First-principles data

With r²SCAN, we obtain for Hf2Co3Pt3 (Pmmm) a states at the Fermi level of 0.29 per eV per atom.
With r²SCAN, we obtain for TaRuAs (Pnma) a reflectance (450 nm) of 52 %, a reflectance (550 nm) of 55 %, a reflectance (633 nm) of 55 % and a reflectance (650 nm) of 55 %.
With r2SCAN+rVV10, we obtain for Y5PSe5 (C2/m) a plasma frequency of 3.61 eV, a rms Fermi velocity of 6.73 ×10⁵ m/s, a resistivity times mean free path of 26.2 ×10⁻¹⁶ Ω m², a lowest plasma frequency of 3.10 eV, a highest plasma frequency of 4.04 eV and a resistivity times mean free path along best axis of 22.1 ×10⁻¹⁶ Ω m².
With r²SCAN, we obtain for the 119Sn Mössbauer spectrum of MnNiRhSn (I-4m2) an isomer shift against CaSnO3 or SnO2 (Sn) of 1.28 mm/s, a quadrupole splitting (Sn) of 0.02 mm/s, a field gradient Vzz (Sn) of -0.23 ×10²¹ V/m² and a field gradient's asymmetry (Sn) of 0.00.
Calculations on V2Cr6Mn (C2/m) with r²SCAN yield an electrons per atom (filled shells, V 3d) of 3.9, a band centre from the Fermi level (filled shells, V 3d) of -1.49 eV, an electrons per atom (filled shells, Cr 3d) of 5.1, a band centre from the Fermi level (filled shells, Cr 3d) of -1.94 eV, an electrons per atom (filled shells, Mn 3d) of 5.7 and a band centre from the Fermi level (filled shells, Mn 3d) of -2.52 eV.
With HSE06, we obtain for Ag5Cu4 (I4/mmm) a calculated band gap of 0.00 eV.
With r2SCAN+rVV10, we obtain for Ba6TeS4 (Cmcm) a rms displacement along one axis at 298 K (Ba) of 0.111 Å, a rms displacement along one axis at 298 K (Te) of 0.130 Å and a rms displacement along one axis at 298 K (S) of 0.111 Å.
With r²SCAN, we obtain for La2CuAu3Si4 (P-4m2) a quadrupole coupling size (Cu) of 13.2 MHz and a highest NQR line (Cu) of 6.61 MHz.